Simulation summary

Within r²SCAN, GaB4P5 (R3m) (-1.5% biaxial strain in the (0001) plane, other dimensions held) is found to have an average nearest-neighbor distance of 1.984 Å, a minimum distance from P to its nearest neighbors of 1.949 Å and a maximum distance from P to its first-shell neighbors of 1.992 Å. Within MS0, GaVO4 (I-4) is found to have a median optical excitation energy of 6.709 eV. Within r²SCAN, Ag2Zn3Al7 (P2/m) is found to have a ΔEf of 0.09 eV atom⁻¹. A neutral vacancy on the Hg sublattice (VHg) in ordered Hg0.2Cd0.8Se (R3m) (Hg-rich growth conditions) was studied in r²SCAN+rVV10, where its change in total magnetic moment equals 0.0 Bohr magnetons. InGaAs2(100) [zincblende (110)] with a ZnTe(110) overlayer was studied in r²SCAN+rVV10 (remark: not checked against measurements), where its Ev(ZnTe) - Ev(InGaAs2) equals -0.11 eV and its Ec(ZnTe) - Ec(InGaAs2) equals 1.23 eV. NaTl2YF6 (C2/m) was studied in r²SCAN, where its average Bader volume per Na atom equals 7.8 Å3, its average Bader volume per Tl atom equals 28.4 Å3, its average Bader volume per Y atom equals 12.0 Å3 and its average Bader volume per F atom equals 15.7 Å3. RuCo2Ga3 (P4/mmm) was studied in PET-OMat-S (machine-learned potential), where its C44 equals 90.13 GPa, its νH equals 0.312, its longitudinal acoustic velocity (polycrystalline average) equals 5.432 km/s, its aggregate shear-wave velocity VS equals 2.838 km/s and its ΘD (elastic) equals 405.5 K. In on Cd's site in Cd2B2O5 (P-1) (site 2i at 0.25 0.78 0.63, in the growth that favours it most) was studied in r²SCAN with HSE06 band edges, where its charge-state +1 formation energy (EF at the VB maximum) equals -2.62 eV and its charge-state -1 formation energy (EF at the VB maximum) equals 5.66 eV.